Computed values

With r2SCAN+rVV10, we obtain for orthorhombic PbNa2I4 (Cmmm) an average electron effective mass of 0.50 mₑ.